Simulation summary

Crystal; Symmetry; System; Method; Remark; Result
CsAgMgTe2; I-4m2, no. 119; -1.5% strain applied along the [100] axis; r2SCAN+rVV10; -; "total energy per atom referenced to zero strain 1.092 meV per atom; uniaxial normal stress (compression negative) -0.693 GPa"
Pnma Co2Si(101) on R-3m RbLaS2(0001); -; -; r2SCAN+rVV10; this method failed a lab check: work of separation; work of interfacial separation 0.321 J/m2
Zn16Al13; I-43m; -; r2SCAN; -; "average Bader volume per Zn atom 17.0 Å^3; average Bader volume per Al atom 14.4 Å^3"
ScAm2TaO6; P21/c; -; r2SCAN; -; mean atomic volume 13.1 A^3/atom
V3Ru; Fm-3m, no. 225; -; r2SCAN; -; bulk modulus B0 241 GPa
boron monoselenide (BSe); R-3m, no. 166; at 1 GPa; PBEsol on HSE06 bands + spin-orbit coupling; doubtful; "isotropically averaged hole mobility (T = 300 K) 433.5 cm²/(V s); c-axis hole mobility at 300 K 745.5 cm²/(V s)"
ordered SiSe1.5S0.5; Cm, no. 8; -; r2SCAN and r2SCAN+rVV10; -; "largest component of the Pockels tensor 0.54 pm/V; maximum electro-optic figure of merit n³r 4.60 pm/V; maximum electro-optic figure of merit n³r/ε (ε along the field) 1.02 pm/V"
BaAgZnO3; P1; -; r2SCAN; -; calculated smallest direct gap 1.44 eV